Simulation summary

Compound  Space group  Functional  Result
Li2Pb3PaS6  C2/m  r²SCAN  conduction-band effective mass along the [10−1] axis 0.84 m0; effective electron mass at 2° to the [101] direction 1.8 m0; electron effective mass along b 2.1 m0
Rb3ScS3  C2/m, #12  r2SCAN+rVV10  electron effective mass along a direction 4° from [100] 0.81 m0; electron m* at 4° relative to the a–b plane normal 5.7 m0; electron effective mass along b 11 m0